Formula	Space group	Method	Result
La3Zn2Al9	Immm	r2SCAN	average La Bader charge 1.23 e; average Zn Bader charge -0.88 e; average Al Bader charge -0.21 e
orthorhombic La2CoO4	Cmce	r²SCAN+U	average La Bader charge 2.09 e; average Co Bader charge 1.32 e; average O Bader charge -1.38 e
F6 Fr2 Na1 Tl1	Fm-3m, cubic	r2SCAN	average Fr Bader charge 0.94 e; average Na Bader charge 0.91 e; average Tl Bader charge 1.89 e; average F Bader charge -0.78 e
CsScP2SeS6	C2	r²SCAN+rVV10	average Cs Bader charge 0.85 e; average Sc Bader charge 1.87 e; average P Bader charge 1.47 e; average Se Bader charge -0.29 e; average S Bader charge -0.90 e